Bi1 P2 S6 Tl1 (P21, no. 4) was studied in r2SCAN (remark: signs depend on the cell's orientation), where its 43 component of the linear electro-optic tensor r equals 1.28 pm/V and its 32 component of the linear electro-optic tensor r equals 0.43 pm/V. Within r2SCAN and r2SCAN+rVV10, Mo1 S2 Se6 W3 (P3m1, no. 156) (remark: signs depend on the cell's orientation) is found to have a 22 component of the linear electro-optic tensor r of 0.24 pm/V, a 33 component of the linear electro-optic tensor r of 0.12 pm/V, a 51 component of the linear electro-optic tensor r of 0.01 pm/V and a 13 component of the linear electro-optic tensor r of 0.00 pm/V. tetragonal inverse spinel Mg2SnO4 was studied in r2SCAN (remark: signs depend on the cell's orientation), where its 41 component of the linear electro-optic tensor r equals 0.04 pm/V. Within r2SCAN, AuGeP (C2) (remark: signs depend on the cell's orientation) is found to have a 41 component of the linear electro-optic tensor r of -0.38 pm/V and a 52 component of the linear electro-optic tensor r of -0.30 pm/V. Ag1 Sc1 Te2 (R3m, no. 160) was studied in r2SCAN and r2SCAN+rVV10 (remark: signs depend on the cell's orientation), where its 33 component of the linear electro-optic tensor r equals 1.27 pm/V, its 22 component of the linear electro-optic tensor r equals -0.85 pm/V, its 13 component of the linear electro-optic tensor r equals -0.09 pm/V and its 51 component of the linear electro-optic tensor r equals 0.07 pm/V. Within r2SCAN, Sr3Ga3TaSi2O14 (P321) (remark: signs depend on the cell's orientation) is found to have a 11 component of the linear electro-optic tensor r of 0.35 pm/V and a 41 component of the linear electro-optic tensor r of -0.30 pm/V. Within r2SCAN, Lu1 O3 Y1 (C2, no. 5) (remark: signs depend on the cell's orientation) is found to have a 63 component of the linear electro-optic tensor r of -0.01 pm/V and a 41 component of the linear electro-optic tensor r of 0.01 pm/V. Within r2SCAN, Au1 I4 O12 Rb1 (C2, no. 5) (remark: signs depend on the cell's orientation) is found to have a 63 component of the linear electro-optic tensor r of 1.00 pm/V and a 52 component of the linear electro-optic tensor r of 0.40 pm/V. N4 O3 Si3 Y2 (P-421m, no. 113) was studied in r2SCAN (remark: signs depend on the cell's orientation), where its 41 component of the linear electro-optic tensor r equals 0.84 pm/V and its 63 component of the linear electro-optic tensor r equals 0.81 pm/V. As6 Ba2 O11 (P1, no. 1) was studied in r2SCAN (remark: signs depend on the cell's orientation), where its 23 component of the linear electro-optic tensor r equals -3.59 pm/V, its 22 component of the linear electro-optic tensor r equals -3.06 pm/V, its 42 component of the linear electro-optic tensor r equals -2.51 pm/V, its 12 component of the linear electro-optic tensor r equals -2.39 pm/V, its 32 component of the linear electro-optic tensor r equals -2.39 pm/V and its 43 component of the linear electro-optic tensor r equals -2.31 pm/V. Within r2SCAN, Ca5Ga6O14 (Cmc21) (remark: signs depend on the cell's orientation) is found to have a 42 component of the linear electro-optic tensor r of 0.56 pm/V, a 13 component of the linear electro-optic tensor r of 0.34 pm/V, a 51 component of the linear electro-optic tensor r of 0.13 pm/V, a 33 component of the linear electro-optic tensor r of -0.10 pm/V and a 23 component of the linear electro-optic tensor r of -0.04 pm/V.